Computed values

HfTe$_4$ (P4/mcc) | Boltzmann equation in r2SCAN | wave-like tunneling fraction of the lattice thermal conductivity at 300 K from the Boltzmann transport equation with r2SCAN 2.37 % | average frequency-normalised phonon linewidth at 300 K (Boltzmann transport, r2SCAN) 1.33 %
LuCuO3 (Pna21), (010) surface | r2SCAN+U | surface formation energy 1.01 J/m^2
Hg$_3$Te$_2$Br$_2$ (I2$_1$3) | r2SCAN+rVV10 | average Bader volume of Hg 25.9 Å^3 | average Bader volume of Te 36.6 Å^3 | average Bader volume of Br 34.3 Å^3
PdMg (P4/mmm) | r²SCAN | ρ$_{calc}$ 6.93 g/cm^3 | energy relative to competing phases -79 meV/atom | cohesive energy of the solid 3.62 eV per atom | density of states at the Fermi level 0.32 per eV per atom
AlHfFe$_2$ (Fm-3m) | r²SCAN | modulus of elasticity in shear 55.1 GPa | tensile modulus 144 GPa | Poisson's ratio ν 0.30 | ρ$_{calc}$ 9.16 g/cm^3 | B 122 GPa | universal anisotropy factor A$_U$ 0.15
spinel MgTm$_2$Se$_4$, (111) face, terminated by half a layer of Tm, with Mg beneath | r2SCAN+rVV10 | Δz of surface Tm (positive away from the slab center) -0.42 Å
Ba$_3$As$_2$P$_4$O$_{16}$ (C2/c), As$_\text{i}$ | HSE06 (remark: further charges may be stable) | acceptor ionization energy (−1/0) 3.27 eV | E$_c$ − ε(−1/0) 2.89 eV | ε(−3/−1) − E$_v$ 3.90 eV | E$_c$ − ε(−3/−1) 2.26 eV
Gd$_4$Ba$_3$O$_9$ (R32), (10-11) face, O-terminated, with BaO beneath | r²SCAN | surface formation energy 1.17 J/m^2